Compound	Space group	Method	Remark	Result
BiAl2Se5	C2/m	r2SCAN+rVV10	-	cell volume V (32 atoms) 847.0 Å³
In<sub>2</sub>GaAlAs<sub>3</sub>P	Cm	DFT (PBEsol)	-	unit cell volume 394.0 Å³; number of formula units Z 2; volume per atom 24.62 Å³
Cu<sub>4</sub>Cd<sub>2</sub>HfSnS<sub>8</sub>	Amm2	DFT (PBEsol)	doubtful: it relaxed to a cell whose proportions differ from the given one's by over 8%	cell volume V 659.8 Å³; number of formula units Z 2
HfTiNiSi<sub>2</sub>	Pmc2<sub>1</sub>	MACE-MPA-0 (machine-learned potential)	-	unit cell volume 147.1 Å³; number of atoms in the cell 10; volume per atom 14.71 Å³
MgCdZnAsP	P3m1	r2SCAN+rVV10	-	unit-cell volume 102.7 Å³; number of atoms in the cell 5
Zn<sub>2</sub>PAs<sub>3</sub>	Cmc2<sub>1</sub>	PET-OMAD-S (machine-learned potential)	-	cell volume 513.3 Å³; number of formula units Z 4
Mg<sub>3</sub>Sc<sub>7</sub>N<sub>9</sub>	Amm2	r2SCAN meta-GGA	-	cell volume (Z = 2) 447.6 Å³; volume per atom 11.78 Å³
Ag (silver)	-	DFT-LDA	-	conventional cell volume (4 atoms) 64.54 Å³
ZnIn<sub>2</sub>P<sub>2</sub>	Cm	r2SCAN+rVV10	-	conventional cell volume (Z = 2) 267.8 Å³; volume per atom 26.78 Å³
Ni(CN)Cl	Immm	r2SCAN meta-GGA	-	cell volume (16 atoms) 281.6 Å³; volume per atom 17.60 Å³
Pd<sub>4</sub>Cu<sub>3</sub>	C2/m	r2SCAN meta-GGA	-	unit cell volume 193.3 Å³; number of atoms in the cell 14; volume per atom 13.81 Å³
PtAg<sub>2</sub>Au<sub>2</sub>	Cm	DFT (PBEsol)	-	unit-cell volume 163.7 Å³; number of atoms in the cell 10
Sb4Se4BrCl3	P3m1	MACE-MPA-0+D3(BJ) (machine-learned potential)	-	cell volume V (12 atoms) 357.5 Å³
Ag<sub>3</sub>Au<sub>4</sub>Sn	I4/mmm	r2SCAN meta-GGA	-	volume of the conventional unit cell (16 atoms) 290.2 Å³
rock-salt MgS	Fm-3m	HSE06 hybrid DFT	-	unit cell volume 140.3 Å³; number of formula units Z 4
SbVSe<sub>4</sub>	Imma	SevenNet-l3i5 (machine-learned potential)	-	unit cell volume 611.4 Å³; number of atoms in the cell 24; volume per atom 25.48 Å³